Simulation summary

| compound | space group | case | theory | result |
|---|---|---|---|---|
| SrGa2Ge2O8 | P21/c, monoclinic | H_i | r2SCAN with HSE06 band edges | number of unpaired electrons per defect of charge +1 0.00; number of unpaired electrons per defect of charge 0 1; number of unpaired electrons per defect of charge -1 0.00 |
| BiOCl(001) grown on CuInS2(110) | - | - | r2SCAN+rVV10 | interface separation energy 0.288 J/m²; minimum interfacial distance 2.95 Å; potential step due to the interface dipole -0.350 eV |
| BaMnCl4 | I41/amd | - | r2SCAN + spin-orbit coupling | magnetocrystalline anisotropy constant -0.021 MJ/m³; magnetic anisotropy energy (MAE) -0.026 meV per magnetic atom |
| Gd2PtAl4Ge2 | I4/mmm | - | r²SCAN | mean Bader effective charge QB of Gd 1.33 e; mean Bader effective charge QB of Pt -4.87 e; mean Bader effective charge QB of Al 1.62 e; mean Bader effective charge QB of Ge -2.13 e |